When BaPdIn2 (Cmcm) is calculated with DFT (r2SCAN), the C44 is 18.7 GPa, the C55 is 40.2 GPa and the C66 is 20.9 GPa. We ran r2SCAN+rVV10 on tetragonal CdAs₂ (P4₁2₁2) and found that its C11 is 73.0 GPa, its C12 is 41.7 GPa, its C13 is 40.3 GPa, its C33 is 84.3 GPa, its C44 is 22.4 GPa and its C66 is 31.4 GPa. We ran r2SCAN+rVV10 on triclinic C₂₄H₃₄N₂O₂Si₂ (P1̄) and found that its C45 is -0.7 GPa, its C46 is 3.4 GPa and its C56 is -0.3 GPa. We ran DFT (r2SCAN) on orthorhombic Y₆Cu₅Al (Cmmm) and found that its C11 is 118 GPa, its C12 is 47.2 GPa, its C13 is 52.0 GPa, its C22 is 121 GPa, its C23 is 47.7 GPa and its C33 is 115 GPa.